{"formula": "CsAsP₂O₈", "sg": "P-3", "xc": "r²SCAN+SOC", "r2SCAN band gap with spin-orbit coupling [eV]": 4.21}
{"formula": "K₂SiS₄", "sg": "C2/m", "xc": "r²SCAN+SOC", "r2SCAN band gap with spin-orbit coupling [eV]": 2.67}
{"formula": "CaIr₄In₂Ge₄", "sg": "I-42m", "xc": "r²SCAN+SOC", "r2SCAN band gap with spin-orbit coupling [eV]": 0.00}
{"formula": "Rb₂CeS₂Cl₂", "sg": "I4/mmm", "xc": "r²SCAN+SOC", "r2SCAN band gap with spin-orbit coupling [eV]": 0.58}
{"formula": "C₁₆H₁₂Ag₂N₈", "sg": "P-1", "xc": "r²SCAN+SOC", "r2SCAN band gap with spin-orbit coupling [eV]": 2.72}
{"formula": "C3H3N5O4", "sg": "P21/c", "xc": "r²SCAN+SOC", "r2SCAN band gap with spin-orbit coupling [eV]": 3.22}
{"formula": "Cs₂OSeCl₄", "sg": "Cmcm", "xc": "r²SCAN+SOC", "r2SCAN band gap with spin-orbit coupling [eV]": 3.29}
{"formula": "Li₄YbN₂", "sg": "I4₁/amd", "xc": "r²SCAN+SOC", "r2SCAN band gap with spin-orbit coupling [eV]": 0.00}
{"formula": "C₆H₇BrO₄", "sg": "P-1", "xc": "r²SCAN+SOC", "r2SCAN band gap with spin-orbit coupling [eV]": 4.54}
{"formula": "silver tetrafluoroaurate", "sg": "I4/mcm", "xc": "r²SCAN+SOC", "r2SCAN band gap with spin-orbit coupling [eV]": 1.25}
{"formula": "Se₂S", "sg": "C2", "xc": "r²SCAN+SOC", "r2SCAN band gap with spin-orbit coupling [eV]": 1.45}
{"formula": "MgCdIn₄S₈", "sg": "R3m", "xc": "r²SCAN+SOC", "r2SCAN band gap with spin-orbit coupling [eV]": 1.25}
{"formula": "SrYb(OH)2Cl2", "sg": "P3m1", "xc": "r²SCAN+SOC", "r2SCAN band gap with spin-orbit coupling [eV]": 0.00}
{"formula": "C₁₁H₁₂Cl₃N₂O₂PS", "sg": "P-1", "xc": "r²SCAN+SOC", "r2SCAN band gap with spin-orbit coupling [eV]": 3.44}
{"formula": "InTaO3", "sg": "C2/m", "xc": "r²SCAN+SOC", "r2SCAN band gap with spin-orbit coupling [eV]": 2.02}
{"formula": "Ca₂Ti₂SnO₈", "sg": "C2/m", "xc": "r²SCAN+SOC", "r2SCAN band gap with spin-orbit coupling [eV]": 3.45}